Calculated properties

r²SCAN predicts that La8CoRh2Au (P2/m, no. 10) has a density of states at the Fermi energy including spin-orbit interaction of 0.77 per eV per atom.
r²SCAN gives La3Ag2Sn4 (C2/m, no. 12) a density of states at the Fermi energy including spin-orbit interaction of 0.36 per eV per atom.
r²SCAN+rVV10 gives Cs2Pd2UTe4 (C2/m) a density of states at the Fermi energy including spin-orbit interaction of 0.36 per eV per atom.
r²SCAN gives La6NiAu2N (P21/c) a density of states at the Fermi energy including spin-orbit interaction of 0.81 per eV per atom.